IrNiTa in Cmcm by r²SCAN → free-carrier plasma frequency 4.16 eV, rms band velocity at the Fermi level 4.28 ×10⁵ m/s, electrical resistivity times electron MFP 13.1 ×10⁻¹⁶ Ω m², lowest Drude plasma frequency 2.76 eV, maximum plasma frequency 5.00 eV, best-axis ρλ 9.15 ×10⁻¹⁶ Ω m²
AlAu2Cu in I-4m2 by r²SCAN → free-carrier plasma frequency 6.77 eV, rms band velocity at the Fermi level 10.7 ×10⁵ m/s, electrical resistivity times electron MFP 11.9 ×10⁻¹⁶ Ω m², lowest Drude plasma frequency 5.58 eV, maximum plasma frequency 7.29 eV, best-axis ρλ 10.6 ×10⁻¹⁶ Ω m²
Au4Ga2Sc3Zn2 in P-3m1 by r²SCAN → free-carrier plasma frequency 3.60 eV, rms band velocity at the Fermi level 4.61 ×10⁵ m/s, electrical resistivity times electron MFP 18.7 ×10⁻¹⁶ Ω m², lowest Drude plasma frequency 3.56 eV, maximum plasma frequency 3.69 eV, best-axis ρλ 17.0 ×10⁻¹⁶ Ω m²
AlLaZn in Imma by r²SCAN → free-carrier plasma frequency 4.65 eV, rms band velocity at the Fermi level 5.72 ×10⁵ m/s, electrical resistivity times electron MFP 14.2 ×10⁻¹⁶ Ω m², lowest Drude plasma frequency 4.42 eV, maximum plasma frequency 4.85 eV, best-axis ρλ 12.8 ×10⁻¹⁶ Ω m²